Computed values

Y6Fe4AgAu (I4/mmm) by HSE06 (remark: doubtful: it relaxed to a cell whose proportions differ from the given one's by over 8%) → ΔE$_f$ -0.17 eV/atom
RbSmO$_2$ (0001) (R$\bar{3}$m)/BaB$_2$Se$_6$ (001) (Cmce) stack by r²SCAN+rVV10 → work of separation 0.225 J/m^2, minimum distance across the interface d$_{min}$ 3.57 Å, interface dipole (ID) -2.08 eV
AlB$_7$Sb$_8$ (Imm2) by HSE06 → ΔE$_f$ 0.45 eV/atom
Ga$_3$Ge$_4$Sr$_2$Zn (P$\bar{4}$m2) by r2SCAN (remark: metallic, and in good metals electrons carry most of the heat) → K/G 2.20, longitudinal sound velocity 4.13 km/s, transverse wave speed c$_T$ 2.20 km/s, mean acoustic wave velocity 2.45 km/s, θ$_D$ 263 K, minimum phonon thermal conductivity 0.61 W m-1 K-1
BiMg2IrO8 (Cmmm) by r2SCAN → Mg quadrupolar coupling constant C$_Q$ (absolute value) 2.92 MHz, max. NQR freq. (Mg) 0.867 MHz
Ba$_3$Ca$_2$N$_6$Si$_2$ (C2/c) by HSE06 → theoretical smallest direct band-gap energy E$_g$,dir 2.77 eV
ZrSi (010) (Cmcm)/CuAlO$_2$ (01$\bar{1}$2) (R$\bar{3}$m) stack by r²SCAN+rVV10 (remark: this method failed a lab check: work of separation) → work of separation 1.22 J/m^2
CuMg2InS4 (I-42m) by r2SCAN → r2SCAN-calculated gap in the absence of spin-orbit effects 1.53 eV
Ba2Sc2O5 (Ima2) by r2SCAN → theoretical E$_{gap}$ 3.22 eV
AlBN$_2$ (P$\bar{4}$m2), applied [100]–[001] shear of +1.5% by HSE06 → theoretical minimum direct band gap 4.444 eV
Ag10InSn (C2/m), -1.5% biaxial strain in the (001) plane by HSE06 → theoretical E$_{gap}$ 0.00 eV
Ag$_2$BiO$_3$ (Pnna) by r2SCAN → total DOS at the Fermi energy calculated with SOC 0.05 per eV per atom
As$_4$La$_2$MnNi$_3$ (P$\bar{4}$m2) by r2SCAN → plasma frequency 2.44 eV, v$_F$,rms 3.29 ×10⁵ m/s, ρ$_{0λ}$ product 31.0 ×10⁻¹⁶ Ω m², smallest principal plasma frequency 1.73 eV, plasma frequency along the direction where it is highest 2.73 eV, electrical resistivity times electron mean free path (ρ·λ) for transport along the best axis 26.3 ×10⁻¹⁶ Ω m²
Fe$_2$Mn (Fd$\bar{3}$m), (211) surface plane by r2SCAN → γ$_{surf}$ 2.13 J/m^2
Ga$_3$InP$_3$Sb (Pm), applied [010]–[100] shear of +4.5% by r2SCAN → strain energy E$_s$ 6.273 meV atom⁻¹, stress in shear 1.884 GPa
AgMgY$_4$Zn$_2$ (R$\bar{3}$m) by r2SCAN → principal EFG component V$_{zz}$ at the Zn site 0.44 ×10²¹ V/m², EFG asymmetry parameter η at the Zn site 0.00, Zn quadrupolar coupling constant C$_Q$ (absolute value) 1.31 MHz, max. NQR freq. (Zn) 0.394 MHz